crystal  space group  theory  result
IrPdGe2 (iridium palladium germanide)  P21/m, no. 11  DFT-r2SCAN  nearest neighbours (Ir–Ge) 2.44 Å; nearest neighbours (Pd–Ge) 2.52 Å
C14H14N2O2S2  P-1  r2SCAN+rVV10  nearest neighbours (H–N) 1.02 Å; nearest neighbours (C–H) 1.08 Å; nearest neighbours (C–N) 1.34 Å; nearest neighbours (C–C) 1.38 Å; nearest neighbours (O–S) 1.43 Å; nearest neighbours (C–S) 1.68 Å
LiTl2CdBr5 (lithium thallium cadmium bromide)  Cmc21, no. 36  r2SCAN+rVV10  nearest neighbours (Li–Br) 2.44 Å; nearest neighbours (Cd–Br) 2.72 Å; nearest neighbours (Tl–Br) 3.18 Å
ordered LaIn0.75Ga0.25  P4/mmm, no. 123  DFT-r2SCAN  nearest neighbours (La–Ga) 3.30 Å; nearest neighbours (La–In) 3.41 Å
TaPdB (tantalum palladium boride)  Cmcm, no. 63  DFT-r2SCAN  nearest neighbours (B–B) 1.79 Å; nearest neighbours (Pd–B) 2.35 Å; nearest neighbours (Ta–B) 2.41 Å
Er-Ni-Au compound ErNi4Au  F-43m, no. 216  DFT-r2SCAN  nearest neighbours (Ni–Ni) 2.42 Å; nearest neighbours (Er–Ni) 2.85 Å; nearest neighbours (Ni–Au) 2.85 Å
Tl2MnScO6 (thallium manganese scandium oxide)  P1, no. 1  DFT-r2SCAN  nearest neighbours (Mn–O) 1.90 Å; nearest neighbours (Sc–O) 2.06 Å; nearest neighbours (Tl–O) 2.13 Å
C12H18  P-1  r2SCAN+rVV10  nearest neighbours (C–H) 1.09 Å; nearest neighbours (C–C) 1.40 Å